Formula & Symmetry & System & Functional & Remark & Result \\
\hline
RuNiMo & P6̄m2, hexagonal & - & r²SCAN & - & near-Fermi-level density of states (DOS, window half-width ≈ 0.2 eV) 1.457 states/eV per atom; mean magnitude of the group velocity on the Fermi surface 2.904 10⁵ m/s \\
SnTe₃ & P4/mmm, tetragonal & - & HSE & - & wavenumber of the lowest-lying optical phonon at the Brillouin zone centre (negative if imaginary) 25.07 1/cm \\
FeBi₂Ba₃O₉ & P3̄m1, trigonal & temperature: 300 K & r²SCAN+U & metallic, and in good metals electrons carry most of the heat; the lattice part leaves out scattering by electrons, so may be too high & lattice thermal conductivity (κ_l) along [100] 2.4 W m⁻¹ K⁻¹; κ_lat (b axis) 2.4 W m⁻¹ K⁻¹; κ_L,c 2.1 W m⁻¹ K⁻¹ \\
Rh₂Ni₂Co₃ & C2/m, monoclinic & - & r²SCAN & - & number of 3d electrons per cobalt atom in filled states 7.7; centre of gravity of the occupied Co 3d states with respect to the Fermi energy -2.96 eV; number of 3d electrons per nickel atom in filled states 8.8; centre of gravity of the occupied Ni 3d states with respect to the Fermi energy -2.34 eV; number of 4d electrons per rhodium atom in filled states 8.3; centre of gravity of the occupied Rh 4d states with respect to the Fermi energy -3.10 eV \\
ZnCu₂Sr₂O₂S₂ & I4/mmm, tetragonal & - & BSE on r²SCAN & - & X-ray linear dichroism (XLD) at the sulfur K edge 0.13 Mb; Bethe-Salpeter exciton binding energy E_b of the first S 1s absorption peak -2.1 eV \\
crystalline PtV–a-HfSiO₄ interface, with 4.5 O/nm² at the interface & - & - & r²SCAN with HSE06 band edges & a learned potential made the glass; doubtful & Φ_Bp 3.673 eV \\
Sn₂Zn₃Ni₂ & P6₃/mmc, hexagonal & - & r²SCAN & - & atomic volume 16.0 Å^3/atom \\
TiCrSi2 & Cmmm & - & r²SCAN & - & atomic volume 13.5 Å^3/atom \\
MoScBaKO₆ & F4̄3m, cubic & - & r²SCAN & - & magnetic moment per atom 0.00 μ_B/atom \\
CaK₆Cl₈ & Fm3̄m, cubic & - & r²SCAN+rVV10 & - & EFG tensor eigenvalue V_zz for K 0.91 ×10²¹ V/m²; η_Q(K) 0.65; size of the K NMR quadrupolar coupling C_Q 1.32 MHz; position of the highest-frequency peak in the potassium NQR spectrum 0.705 MHz; EFG tensor eigenvalue V_zz for Ca 0.00 ×10²¹ V/m² \\
ZnYKSe₃ & Cmcm, orthorhombic & - & HSE & - & calculated band gap E_g 3.01 eV \\
Nb₄Li₂O₁₁ & C2/c, monoclinic & conduction electrons & r²SCAN + SOC & - & thermopower at 600 K for a doping level of 1e+18 cm⁻³ -708 μV K⁻¹; thermopower at 600 K for a doping level of 1e+19 cm⁻³ -510 μV K⁻¹; thermopower at 600 K for a doping level of 1e+20 cm⁻³ -312 μV K⁻¹; thermopower at 600 K for a doping level of 1e+21 cm⁻³ -119 μV K⁻¹ \\
Sn₂Pt₂CaBa & P3̄m1, trigonal & - & r²SCAN & - & bulk modulus B 65 GPa \\
Pt₉CrTi₂ & P4/mmm, tetragonal & - & MACE-MPA-0 (machine-learned potential) & - & G_VRH 106.8 GPa; Young's modulus (Voigt–Reuss–Hill average) 279.7 GPa; C11 358.9 GPa; C12 186.1 GPa; C13 186.8 GPa; C33 354.4 GPa \\
FeCuKCl₅ & C2/c, monoclinic & - & r²SCAN+U+rVV10 & - & valence-band effective DOS at 300 K 8.4e+19 cm^-3; spacing between the uppermost valence band and the next one of like spin 0.30 eV; depth of the opposite-spin valence-band top below the VBM 0.38 eV \\
Be₂Te₇Cl₆ & Pnnm, orthorhombic & chlorine vacancy defect, 8h site at (0.14, 0.15, 0.15), in equilibrium with the host's decomposition products & r²SCAN+rVV10 with HSE06 band edges & - & defect formation enthalpy with the Fermi energy at midgap 1.25 eV \\